MACE-MPA-0 (machine-learned potential) gives NbNi4 in I4/m, No. 87 a formation energy of -0.22 eV/atom.

DFT-PBEsol gives Ba2Se4Si in P2_1/m, No. 11 a formation energy of -1.47 eV/atom.

r2SCAN+U gives tetragonal Cr2CuO4 in I4_1/amd, No. 141 a formation energy of -1.92 eV/atom. In experiments on Cr2CuO4 (I41/amd), the formation enthalpy is -1293 kJ/mol, or -1.9151 eV/atom (298 K).

BEEF-vdW gives Ca3Sr3Zn2 in Pmma, No. 51 (remark: doubtful: it includes the strain energy of another functional's geometry) a formation energy of -0.11 eV/atom.